Simulation summary

We ran LDA on Sn2GeSiO8 (space group C2/m) and found that its mean distance from Sn to its 6 nearest neighbours is 2.020 Å.